Crystal	Symmetry	Case	Method	Atomic volume [A^3/atom]
MoxV1−xO2 (x = 0.75)	P4_2/mnm	substitutionally disordered alloy	r2SCAN+U	11.1